{"compound": "a-Ge₁₂As₁₇Sb₂₇Se₄₄", "method": "r2SCAN+rVV10", "remark": "a learned potential made the glass; its conductivities tend to be high", "Cahill–Pohl κ_min at 300 K [W m-1 K-1]": 0.28, "Cahill–Pohl κ_min in the high-temperature limit [W m-1 K-1]": 0.29, "longitudinal acoustic (LA) sound velocity vLA [km s⁻¹]": 2.37, "shear sound velocity [km s⁻¹]": 1.28}